compound & symmetry & system & theory & remark & result \\
\hline
Zr2NbTe4 & C2/m & - & HSE06 hybrid DFT & - & calculated energy band gap 0.00 eV \\
orthorhombic Ac$_2$BiTe & Pmmn & - & r2SCAN meta-GGA & - & atomic volume 39.4 Å³/atom \\
monoclinic SbO$_2$F & C2/c & - & r2SCAN meta-GGA & - & c$_v$ at 298 K 0.438 J/(g K) \\
triclinic MgGaAlSeSTe$_2$ & P1 & (010) in-plane biaxial strain of +1.5% & MACE-MPA-0 (machine-learned potential) & - & strain energy E$_s$ 2.548 meV per atom; average in-plane normal stress (+ tensile, − compressive) 0.929 GPa \\
monoclinic Sr$_6$ZnN & C2/m & - & r2SCAN+rVV10 & - & atomic volume 39.4 Å³/atom \\
RbYW2O8 & C2/c & - & r2SCAN meta-GGA & - & ΔE$_f$ -2.77 eV/atom \\
tetragonal TiTaVO$_6$ & P4$_2$nm & - & r2SCAN+U & - & electron effective mass in the ab plane 6.8 m_e; electron effective mass along [001] 4.1 m_e \\
cubic NiAu$_2$Zn & Fm-3m & - & GGA-PBEsol & - & atomic volume 14.4 Å³/atom \\
BaSi2-type SrGe$_2$ & - & (010) facet & r2SCAN meta-GGA & - & surface energy 0.55 J m-2 \\
monoclinic LaTaO$_4$ & - & at 300 kelvin & r2SCAN meta-GGA & - & percentage ratio of third-order to harmonic forces under classical thermal sampling 14; percent 4-phonon contribution to τ⁻¹ of heat-carrying phonons 9; percentage of lattice thermal conductivity from wave-like tunnelling 20 \\
monoclinic CdSiAsP & Cc & silicon-site vacancy & r2SCAN with HSE06 band edges & - & (3−/2−) level relative to the valence band maximum 1.41 eV; (3−/2−) level's depth below the conduction band minimum 0.41 eV; (4−/3−) level relative to the valence band maximum 1.46 eV; (4−/3−) level's depth below the conduction band minimum 0.36 eV \\
trigonal CeCr(PO$_4$)$_2$ & P-3 & - & r2SCAN+U & - & hull distance 31 meV per atom; D$_{calc}$ 4.47 g/cm3 \\
orthorhombic Rb$_2$Mg$_5$As$_4$ & Cmcm & germanium-on-arsenic substitution, crystallographic site 8f, atomic coordinates (0, 0.27, 0.1) & r2SCAN+rVV10 with HSE06 band edges & - & zero-phonon line energy E$_{ZPL}$ for capture of an electron by the defect with charge 0 1.27 eV; Franck–Condon relaxation energy on electron trapping by the 0 charge state 0.26 eV; average vibrational quantum for electron capture by a centre of charge 0 32 meV; Huang–Rhys factor (lower bound) for electron capture in the 0 charge state 8.1; classical NMP barrier (e⁻ capture, initial charge state 0) 0.98 eV; photoluminescence peak energy for radiative recombination of a conduction-band electron with the defect in charge state 0 1.01 eV \\
tetragonal ZnMnO$_2$ & I-42d & at 300 kelvin & r2SCAN+U & - & κ$_L$ along a 26 W/(m·K); b-direction phonon thermal conductivity k$_{ph}$ 26 W/(m·K); κ$_{lat}$ (c axis) 26 W/(m·K) \\
huangite CaAl$_6$(SO$_4$)$_4$(OH)$_{12}$ & - & - & r2SCAN+rVV10 & - & atomic volume 9.0 Å³/atom \\
orthorhombic Rh$_6$Al$_5$Si & Immm & - & r2SCAN meta-GGA & metallic, and in good metals electrons carry most of the heat & Pugh's ductility index (B/G) 2.42; speed of longitudinal sound waves 6.42 km s⁻¹; sound velocity v$_T$ (shear mode) 3.31 km s⁻¹; Debye sound velocity v$_D$ 3.71 km s⁻¹; Debye characteristic temperature 468 K; lower limit of lattice thermal conductivity 1.3 W/(m·K) \\
monoclinic CdP$_4$ & P2$_1$/c & at 300 kelvin & r2SCAN meta-GGA & - & frequency at which the normalised accumulated lattice thermal conductivity for 100 nm crystallites reaches 50% 119 cm⁻¹; frequency at which the normalised accumulated lattice thermal conductivity for 100 nm crystallites reaches 90% 387 cm⁻¹ \\
Zn(BF4)2 & C2/c & - & r2SCAN+rVV10 & - & Pugh's ductility index (B/G) 1.86; speed of longitudinal sound waves 2.63 km s⁻¹; sound velocity v$_T$ (shear mode) 1.47 km s⁻¹; Debye sound velocity v$_D$ 1.64 km s⁻¹; Debye characteristic temperature 217 K; lower limit of lattice thermal conductivity 0.61 W/(m·K) \\
CaNiZn & P63/mmc & - & r2SCAN meta-GGA & - & magnitude of the Ni quadrupole coupling constant 4.59 MHz; frequency of the uppermost Ni NQR line 2.30 MHz; principal EFG component V$_{zz}$ at the Zn site 6.77 ×10²¹ V/m²; EFG asymmetry parameter η at the Zn site 0.00; magnitude of the Zn quadrupole coupling constant 20.0 MHz; frequency of the uppermost Zn NQR line 5.99 MHz \\
monoclinic UB$_2$O$_6$ & C2/c & at 300 kelvin & r2SCAN+rVV10 & - & frequency at which the normalised accumulated lattice thermal conductivity for 100 nm crystallites reaches 50% 103 cm⁻¹; frequency at which the normalised accumulated lattice thermal conductivity for 100 nm crystallites reaches 90% 676 cm⁻¹ \\
orthorhombic Na$_2$MnSe$_2$ & Ibam & - & r2SCAN+rVV10 shifted to the HSE06 gap & - & energy at which direct absorption first reaches 1 per micrometre 3.20 eV; calculated optical absorption onset relative to E$_g$ 0.19 eV; energy at which direct absorption first reaches 10 per micrometre 3.42 eV; direct optical absorption coefficient α at λ = 589 nm 0.00 per μm; photovoltaic efficiency limit of a 0.5 μm film from direct optical transitions 2.6 % \\
monoclinic Pd$_2$Pt$_{12}$B$_5$ & C2/m & - & r2SCAN meta-GGA & - & ρ × λ (worst axis) 26.0 ×10⁻¹⁶ Ω m² \\
tetragonal CuGa$_3$As$_2$Te$_2$ & P-4m2 & electrons & HSE06 + SOC & - & max. power factor/τ (Seebeck magnitude ≥ 100 μV/K, T = 300 K) 4.6 ×10¹⁰ W/(m K² s); max. power factor/τ (Seebeck magnitude ≥ 100 μV/K, T = 600 K) 15 ×10¹⁰ W/(m K² s); max. power factor/τ (Seebeck magnitude ≥ 100 μV/K, T = 900 K) 46 ×10¹⁰ W/(m K² s) \\
tetragonal Ag$_2$MgTiS$_4$ & I-4 & - & r2SCAN meta-GGA & - & clamped-ion dielectric permittivity ε(∞) 6.58; ionic dielectric constant 3.10; real part of the refractive index 2.57; Δn 0.096; sub-gap reflectivity R 0.193; high-frequency polarizability α$_∞$ 28.2 Å³ per formula unit \\
tetragonal Rb$_2$NaPuOF$_5$ & I4mm & - & r2SCAN+U & - & ⟨q$_{Bader}$⟩(Rb) 0.90 e; ⟨q$_{Bader}$⟩(Na) 0.90 e; ⟨q$_{Bader}$⟩(Pu) 2.50 e; ⟨q$_{Bader}$⟩(O) -1.17 e; ⟨q$_{Bader}$⟩(F) -0.81 e \\
monoclinic La$_8$AuAl$_2$ & C2/m & - & r2SCAN meta-GGA & - & minimum La–Au interatomic distance 3.14 Å; minimum La–Al interatomic distance 3.24 Å \\
orthorhombic Ca$_2$Pd$_2$ZnGa & Ibam & - & r2SCAN meta-GGA & - & principal EFG component V$_{zz}$ at the Ca site 0.81 ×10²¹ V/m²; EFG asymmetry parameter η at the Ca site 0.05; magnitude of the Ca quadrupole coupling constant 0.797 MHz; frequency of the uppermost Ca NQR line 0.171 MHz; principal EFG component V$_{zz}$ at the Pd site 1.25 ×10²¹ V/m²; EFG asymmetry parameter η at the Pd site 0.41 \\
LaZn2Al3 & P6/mmm & - & r2SCAN meta-GGA & - & ρ × λ (worst axis) 11.0 ×10⁻¹⁶ Ω m² \\
monoclinic CuMg$_2$Ta$_2$O$_8$ & C2/c & - & r2SCAN+U & - & θ$_{CW}$ 13 K \\
monoclinic CsBeSbSe$_3$ & P2$_1$/c & - & HSE06 hybrid DFT & - & calculated direct gap E$_g$^dir 2.85 eV \\
tetragonal Pd$_{12}$AuIn$_3$ & P4/mmm & - & r2SCAN meta-GGA & - & bulk modulus B 165 GPa \\
trigonal Hf$_2$SnSSe$_5$ & P3m1 & uniaxial strain ε = +2.4% along [11-20] & r2SCAN+D3(BJ) & - & lowest q = 0 optical phonon frequency ν$_{opt}$ (minus sign if imaginary) 17.05 cm⁻¹ \\